Simulation summary

Formula; Symmetry; Functional; Remark; Net magnetic moment [μB/formula unit]
CaCoOTe; P63mc; r2SCAN+U; -; 0.00
YbVO3; Pnma; r2SCAN; 4f moments left out; 1.0
TiNiCuAl; P4mm, #99; PBE; another spin order may be lower; 0.64
Dy₂Se₂S; Immm, #71; r2SCAN+rVV10; 4f moments left out; 0.00
LiSn₂; I4₁/amd, #141; r2SCAN; -; 0.00
Hf₃Fe₈Si; R3m, #160; r2SCAN; -; 15.78
Na₄Al₃Ge₂₀; Pm-3n, #223; r2SCAN+rVV10; -; 0.00
Be2Si2As3P; C2; r2SCAN; -; 0.00
SmTa₂₆C₂₇; P-3m1, #164; r2SCAN; 4f moments left out; 0.00
Ni3Ag2Ge; P-1; r2SCAN; -; 0.00
TiAg₂; Cmcm, #63; PBEsol+SOC; not the ground state; 0.60
EuC₂; I4/mmm, #139; r2SCAN; -; 0.00
NiTiO3; P1; r2SCAN+U; -; 0.33
YBi₃Cr₄O₁₂; Pm, #6; r2SCAN+U; -; 0.00
Ni3Au3Pd2; C222; PBEsol+SOC; another spin order may be lower; 1.8
Ba₂CuRuO₆; P6₃/mmc, #194; r2SCAN; -; 0.00
Zr₂MnIr₂CoAl₂; P-4m2, #115; r2SCAN; -; 5.89
ScNbCo₄Be₂; P4/mmm, #123; r2SCAN; -; 0.00
KIr(PO4)2; C2/m; r2SCAN; -; 0.00
Hg₄Se₃S; P3₂21, #154; r2SCAN; -; 0.00
Zr₆Ga₂C; P2₁/c, #14; r2SCAN; -; 1.12
Ni₃B₄; Immm, #71; PBEsol; -; 0.00
TiTaAuN; R-3m, #166; r2SCAN; -; 0.00
Cu₄Mg₃MoO₈; R-3m, #166; HSE06; -; 0.00